Calculated properties

When LaYO2(O2) (space group Cm) is calculated with r2SCAN, the electron Fröhlich parameter α_e is 3.48, the electron polaron binding energy is 229 meV, the hole–LO-phonon Fröhlich coupling α_h is 4.14, the hole polaron stabilization energy is 273 meV and the mean LO phonon frequency ω_LO is 62 meV. When monoclinic Sn3(PO4)2 (stannous phosphate) (space group No. 14) is calculated with r2SCAN, the electron Fröhlich parameter α_e is 3.33, the electron polaron binding energy is 163 meV, the electron polaron effective mass is 2.1 m_e and the mean LO phonon frequency ω_LO is 47 meV. When Ba4In6O13 (space group Iba2) is calculated with r2SCAN, the electron Fröhlich parameter α_e is 1.59, the electron polaron binding energy is 79 meV, the electron polaron effective mass is 0.38 m_e and the mean LO phonon frequency ω_LO is 48 meV. When GeP2S6 (space group R3) is calculated with r2SCAN+rVV10 and r2SCAN, the electron Fröhlich parameter α_e is 0.721, the electron polaron binding energy is 22 meV, the electron polaron effective mass is 0.44 m_e, the hole–LO-phonon Fröhlich coupling α_h is 1.59, the hole polaron stabilization energy is 49 meV and the mean LO phonon frequency ω_LO is 31 meV. We ran r2SCAN on monoclinic Ba2SrWO6 (space group No. 12) and found that its electron Fröhlich parameter α_e is 3.07, its electron polaron binding energy is 187 meV, its electron polaron effective mass is 1.8 m_e, its hole–LO-phonon Fröhlich coupling α_h is 5.68 and its mean LO phonon frequency ω_LO is 58 meV. When Ca5Ga2As6 (space group Pbam) is calculated with r2SCAN, the electron Fröhlich parameter α_e is 0.514, the electron polaron binding energy is 14 meV, the electron polaron effective mass is 0.33 m_e, the hole–LO-phonon Fröhlich coupling α_h is 0.762, the hole polaron stabilization energy is 21 meV and the polaron mass for holes is 0.57 m_e. We ran r2SCAN on monoclinic La2BiO5 (space group No. 5) and found that its electron Fröhlich parameter α_e is 2.72, its electron polaron binding energy is 156 meV, its electron polaron effective mass is 2.0 m_e, its hole–LO-phonon Fröhlich coupling α_h is 5.83 and its mean LO phonon frequency ω_LO is 55 meV. We ran r2SCAN on tetragonal ordered HgSn0.5Si0.5P2 (space group No. 82) and found that its electron Fröhlich parameter α_e is 0.134, its electron polaron binding energy is 3.4 meV, its electron polaron effective mass is 0.072 m_e, its hole–LO-phonon Fröhlich coupling α_h is 0.323, its hole polaron stabilization energy is 8.2 meV and its mean LO phonon frequency ω_LO is 25 meV. When perovskite potassium magnesium trifluoride is calculated with r2SCAN, the electron Fröhlich parameter α_e is 3.98, the electron polaron binding energy is 215 meV, the electron polaron effective mass is 1.3 m_e, the hole–LO-phonon Fröhlich coupling α_h is 10.7 and the mean LO phonon frequency ω_LO is 51 meV. When Mg3Nb2O8 (space group C2/m) is calculated with r2SCAN, the electron Fröhlich parameter α_e is 4.15, the electron polaron binding energy is 360 meV, the hole–LO-phonon Fröhlich coupling α_h is 4.41 and the hole polaron stabilization energy is 386 meV. When rhombohedral AgInS2 (AIS) (space group No. 166) is calculated with r2SCAN, the electron Fröhlich parameter α_e is 0.992, the electron polaron binding energy is 28 meV, the hole–LO-phonon Fröhlich coupling α_h is 1.23, the hole polaron stabilization energy is 35 meV and the mean LO phonon frequency ω_LO is 28 meV. When monoclinic Ca4Ta2O9 (space group No. 14) is calculated with r2SCAN, the electron Fröhlich parameter α_e is 3.37, the electron polaron binding energy is 244 meV and the mean LO phonon frequency ω_LO is 69 meV. When tetragonal YCu2ScO2Se2 (space group No. 99) is calculated with r2SCAN, the electron Fröhlich parameter α_e is 2.90, the electron polaron binding energy is 99 meV, the hole–LO-phonon Fröhlich coupling α_h is 2.05, the hole polaron stabilization energy is 70 meV and the mean LO phonon frequency ω_LO is 33 meV. When orthorhombic BaTi2O5 (barium dititanate) (space group No. 62) is calculated with r2SCAN, the electron Fröhlich parameter α_e is 3.93, the electron polaron binding energy is 286 meV, the electron polaron effective mass is 6.0 m_e and the mean LO phonon frequency ω_LO is 71 meV. When SrAl2S4 (space group Fddd) is calculated with r2SCAN, the electron Fröhlich parameter α_e is 1.92, the electron polaron binding energy is 73 meV, the electron polaron effective mass is 1.1 m_e, the hole–LO-phonon Fröhlich coupling α_h is 2.36, the hole polaron stabilization energy is 92 meV and the polaron mass for holes is 2.0 m_e. We ran r2SCAN on Mg3ZnO4 (space group Cmmm) and found that its electron Fröhlich parameter α_e is 1.65, its electron polaron binding energy is 135 meV, its electron polaron effective mass is 0.45 m_e and its mean LO phonon frequency ω_LO is 80 meV.